Calculated properties

NiAs-type NbS in P63/mmc, uniaxial strain ε = +2% along [1-100]
functional: PBEsol+DMFT
electronic specific-heat coefficient γ: 3.654 mJ/(mol K²)

FeAl in Imma
functional: PBEsol+DMFT
electronic specific-heat coefficient γ: 24.32 mJ/(mol K²)

TiIrCoAl in F-43m
functional: PBEsol+DMFT
electronic specific-heat coefficient γ: 21.672 mJ/(mol K²)

Co3CdN in Pm-3m
functional: PBEsol+DMFT
electronic specific-heat coefficient γ: 63.95 mJ/(mol K²)